{"compound": "Cs2CuCmBr6", "space_group": "No. 225", "method": "r2SCAN+rVV10", "total magnetization [μB per formula unit]": 0.00}